Computed values

| formula | symmetry | system | theory | remark | energy per atom referenced to the C2/m-ordered phase with 67% unlike pairs [meV per atom] |
|---|---|---|---|---|---|
| Ba3Cu6SiGe2 | C2/m | C2/m order with 56% unlike pairs | HSE06 hybrid DFT | doubtful: it includes the strain energy of another functional's geometry | -0.139 |